Computed values

With r2SCAN+rVV10 with HSE06 band edges, we obtain for F incorporated on the Se sublattice (F_Se) in Cs₂CdSn₃Se₈ (P2₁2₁2₁, orthorhombic) (Wyck. 4a, frac. coords. 0.24 0.63 0.16, most defect-favoring growth limit) (remark: further charges may be stable) a formation energy with Fermi level in mid gap of 0.87 eV.